First-principles data

MgZrPd$_{2}$ (No. 194) | EAM (force field) (remark: doubtful: it relaxed to a cell whose proportions differ from the given one's by over 8%) | unit cell volume (Z = 2): 153.1 Å³
Ta$_{3}$GaC (No. 63) | revTPSS | unit-cell volume (20 atoms): 288.0 Å³
V2Tl (I4/mmm) | rSCAN | cell volume V: 97.55 Å³ | number of formula units Z: 2 | volume per atom: 16.26 Å³
Ag2CdSnSe2Te2 (Fmm2) | r2SCAN meta-GGA | unit cell volume (32 atoms): 989.0 Å³
Mn$_{5}$Ir (No. 65) | r2SCAN meta-GGA | volume of the conventional unit cell: 168.6 Å³ | number of formula units Z: 2
CsMgSb (No. 129) | r²SCAN+rVV10 | unit cell volume (Z = 2): 214.1 Å³
CoNbO4 (Cmmm) | MACE-MPA-0 (machine-learned potential) | cell volume: 136.6 Å³ | number of atoms in the cell: 12
Bi$_{5}$Sb$_{3}$Se$_{12}$ (No. 6) | MACE-MPA-0+D3(BJ) (machine-learned potential) | conventional cell volume (Z = 1): 554.1 Å³
ScInGa$_{2}$O$_{6}$ (No. 146) | DFT (PBEsol) | cell volume V (hexagonal axes): 327.7 Å³ | number of formula units Z: 3 | volume per atom: 10.92 Å³
Ni$_{2}$PdSn$_{4}$ (No. 1) | MACE-MPA-0 (machine-learned potential) | conventional cell volume: 270.3 Å³ | number of atoms in the cell: 14 | volume per atom: 19.31 Å³
hexagonal Na3Sb (P63/mmc) | r²SCAN+rVV10 | unit cell volume (Z = 2): 229.1 Å³ | volume per atom: 28.64 Å³
Sc$_{3}$BSb (No. 221) | r2SCAN meta-GGA | cell volume V: 99.15 Å³ | number of formula units Z: 1
CsLaRh4Ge4 (P4/mmm) | r2SCAN meta-GGA | volume of the conventional unit cell (Z = 1): 220.3 Å³ | volume per atom: 22.03 Å³
Y3MnB7 (Cmcm) | CHGNet 0.3.0 (machine-learned potential) | unit cell volume: 505.7 Å³ | number of formula units Z: 4
CoAgAs$_{4}$ (No. 166) | MACE-MPA-0 (machine-learned potential) | cell volume (hexagonal axes): 337.1 Å³ | number of formula units Z: 3
MgCdO2 (Pmmn) | optB88-vdW | unit-cell volume: 92.89 Å³ | number of formula units Z: 2 | volume per atom: 11.61 Å³